Calculated properties

Sr₄CaCdO₆ (C2/m); r2SCAN; cell volume: 379.3 Å³; number of formula units Z: 2; volume per atom: 15.81 Å³
Ba₅SrMg₆ (Immm); r2SCAN; unit cell volume (Z = 2): 986.2 Å³; volume per atom: 41.09 Å³